Crystal, Space group, Functional, Remark, Result
HgSe, Pm-3n, r²SCAN+rVV10, -, volume of the unit cell 434.5 Å³; number of formula units Z 6; volume per atom 36.21 Å³
Ra2LaAmO6, I4/m, DFT (r2SCAN), -, volume of the unit cell 357.8 Å³; number of formula units Z 2
NaBeP, P-6m2, DFT-PBEsol, -, volume of the unit cell 51.50 Å³; number of formula units Z 1
Zr3NbMoMnGe3, Immm, DFT (r2SCAN), -, volume of the unit cell 645.5 Å³; number of atoms in the cell 36; volume per atom 17.93 Å³
FeAu2CrS4, P-3m1, DFT (r2SCAN), -, volume of the unit cell (Z = 1) 144.3 Å³
SrSn2Te3, C2/m, DFT (LDA), -, volume of the unit cell 390.2 Å³; number of atoms in the cell 12; volume per atom 32.52 Å³
AgCrSeTe, R3m, PET-OMat-S (machine-learned potential), -, volume of the unit cell (hexagonal axes) 335.6 Å³; number of atoms in the cell 12; volume per atom 27.97 Å³
InGaTlSb3, Cc, HISS, doubtful: the result may have an error that comes from the set-up or the analysis, volume of the unit cell (24 atoms) 777.0 Å³; volume per atom 32.37 Å³